Simulation summary

The (10-10) surface of K2In7 in P-3m1 was studied in r2SCAN, where its electron work function equals 3.01 eV.
Within r2SCAN, LiSmGe2 in Pnma is found to have a Sm 5d partial density of states at the Fermi level per eV per Sm atom of 0.69, a Ge 4s partial density of states at the Fermi level per eV per Ge atom of 0.024 and a Ge 4p partial density of states at the Fermi level per eV per Ge atom of 0.22.
Within r2SCAN, ZnPdF$_{6}$ in No. 148 is found to have a formation energy of -1.91 eV/atom.
Within HSE06, In on Cd's site in Cd2P6O17 in P21/c (remark: By its imaginary polar vibration the perfect crystal would distort at 0 K, and these numbers are for the undistorted form) is found to have a transition level ε(+/-) measured from the VBM of 4.94 eV and a transition level ε(+/-) measured down from the CBM of 1.51 eV.
Within r2SCAN with HSE06 band edges, an arsenic-on-germanium substitution in Ge(SeO$_{3}$)$_{2}$ in No. 205 (growth conditions giving the lowest defect formation energy) is found to have a formation energy at the VBM for charge state +1 of -2.52 eV, a formation energy at the VBM for charge state 0 of 1.27 eV and a formation energy at the VBM for charge state -1 of 4.76 eV.
Within r2SCAN, BiCu$_{6}$Se$_{6}$ in No. 62 is found to have a theoretical band gap in the presence of spin-orbit coupling of 0.00 eV.
Within rVV10, TaNbMo$_{2}$S$_{8}$ in No. 25 is found to have a density of states within about 0.4 eV of the Fermi energy of 0.372 states/eV per atom.
ReIrB in No. 186 was studied in r2SCAN, where its net magnetization equals 0.00 μB/atom.
Within r2SCAN + SOC, holes in Janus SnSeS in P3m1 (remark: The undoped crystal's own electrons and holes change the coefficient by 10 μV/K or more up to 10¹⁸ per cm³ at 900 K, and the second set's often at heavier doping and lower temperature too. Those values hang on the gap, and on giving electrons and holes the same relaxation time. r2SCAN usually makes a gap too narrow. HSE06 gives these bands a gap of 1.48 eV) is found to have a max. power factor/τ (T = 300 K) of 15 ×10¹⁰ W/(m K² s), a max. power factor/τ (T = 600 K) of 39 ×10¹⁰ W/(m K² s) and a max. power factor/τ (T = 900 K) of 68 ×10¹⁰ W/(m K² s).
Ti$_{3}$Ni$_{4}$Ge$_{2}$Si$_{2}$ in No. 71 was studied in r2SCAN, where its EFG V$_{zz}$ (Ni) equals 1.40 ×10²¹ V/m², its asymmetry parameter of the electric field gradient at Ni equals 0.23, its absolute value of the nuclear quadrupole coupling constant of nickel equals 5.47 MHz, its maximum nickel nuclear quadrupole resonance (NQR) frequency equals 2.76 MHz, its EFG V$_{zz}$ (Ge) equals 7.76 ×10²¹ V/m² and its asymmetry parameter of the electric field gradient at Ge equals 0.60.
Sr2Mg2Ag in C2/c was studied in r2SCAN, where its atomic volume equals 31.9 Å³/atom.
C$_{15}$H$_{12}$BrN$_{3}$O in No. 4 was studied in r2SCAN+rVV10, where its absolute value of the nuclear quadrupole coupling constant of bromine equals 575 MHz and its maximum bromine nuclear quadrupole resonance (NQR) frequency equals 287 MHz.
Ti4NbFe5 in P4/mmm was studied in r2SCAN, where its mean Bader effective charge Q$_{B}$ of Ti equals 1.29 e, its mean Bader effective charge Q$_{B}$ of Nb equals 0.77 e and its mean Bader effective charge Q$_{B}$ of Fe equals -1.18 e.
Within SOGGA, Ca$_{4}$Pd$_{4}$AsP$_{3}$ in No. 42 is found to have a density of states within about 0.4 eV of the Fermi energy of 0.442 states/eV per atom.
The (010) surface of Rb2Au2SeTe in Amm2 (14.0 Å film) was studied in r2SCAN (remark: doubtful: the cells may differ in a second way, such as a distortion that only some of them made, so their differences needn't come from the stated change), where its theoretical direct gap E$_{g}$,dir equals 2.171 eV.
Within r2SCAN+rVV10, Ba$_{3}$Pd in No. 63 is found to have a Ba 5d partial density of states at the Fermi level per eV per Ba atom of 0.68 and a Pd 4d partial density of states at the Fermi level per eV per Pd atom of 0.071.
Within r2SCAN, Sr$_{11}$Zn$_{4}$In$_{9}$ in No. 65 is found to have a 3d orbital population per Zn atom (occupied states) of 10, a normalized first moment of the occupied Zn 3d projected density of states about E$_{F}$ of -7.44 eV, a 5s orbital population per In atom (occupied states) of 1.6, a normalized first moment of the occupied In 5s projected density of states about E$_{F}$ of -5.12 eV, a 5p orbital population per In atom (occupied states) of 2.9 and a normalized first moment of the occupied In 5p projected density of states about E$_{F}$ of -1.38 eV.
Within MACE-MPA-0 (machine-learned potential), Nb$_{5}$Ni in No. 65 (+1% (001) biaxial strain) is found to have a strain-induced change in total energy of 2.353 meV atom⁻¹ and a half-trace of the in-plane stress tensor (compression negative) of 2.196 GPa.
Within r2SCAN, a neutral B interstitial in CrRu2Co in P4/mmm (32-atom cell) (remark: doubtful) is found to have a density of states within about 0.4 eV of the Fermi energy of 0.953 states/eV per atom, a spin polarisation in the vicinity of the Fermi level of -19.78 %, a total magnetic moment per cell of 2.125 μB and a largest local magnetic moment (spin contribution) of 2.543 μB.
Within HSE06 + SOC, electrons as charge carriers in Sr$_{2}$P$_{2}$S$_{6}$ in No. 14 is found to have a (PF/τ)_max (300 K, abs(S) ≥ 100 μV/K) of 10 ×10¹⁰ W/(m K² s).
A tin-on-aluminum substitution in SrNiAl$_{2}$ in No. 63 (sublattice concentration 1/16) was studied in HSE06, where its substitution energy equals -0.16 eV.
Within r2SCAN, TiCoRhGa in F-43m is found to have a first-neighbor distance r(Co–Ga) of 2.59 Å, a first-neighbor distance r(Ti–Co) of 2.59 Å and a first-neighbor distance r(Ti–Rh) of 2.59 Å.
Within r2SCAN, SrAg2BSe4 in I222 is found to have a wavelength of the reflectance dip of 630 nm and a reflectance at the dip minimum of 12 %.
AgCuNiF$_{6}$ in No. 2 was studied in r2SCAN+U, where its net magnetization equals 0.22 μB/atom.